Computed values

When Ba3TlN [Pnma] is calculated with r2SCAN, from the Fermi surface, the mean plasma frequency is 1.03 eV. When Na8S3O [Pm-3m] is calculated with r2SCAN+rVV10, the volume is 20.2 Å³ per atom. When CsRbAgF6 [I-4m2] is calculated with r2SCAN meta-GGA, the calculated band gap is 0.63 eV. When Rb2PdPo2 [Immm] is calculated with r2SCAN meta-GGA, the electronic permittivity by r2SCAN is 8.14. When ZrMoC2 [P-6m2] is calculated with PET-OMAD-S (machine-learned potential), the bulk modulus is 271 GPa. We ran Stillinger-Weber (force field) on HgZnS2 [P3m1] and found that its lowest optical phonon at the zone centre (negative if imaginary) is 74.56 cm⁻¹. When BaInS2Cl [C2221] is calculated with r2SCAN+rVV10, the volume is 29.7 Å³ per atom. When Li2GeS3 [Imm2] is calculated with r2SCAN meta-GGA, the density is 2.51 g/cm³, the energy above competing phases is 16 meV/atom and the cohesive energy is 3.66 eV/atom.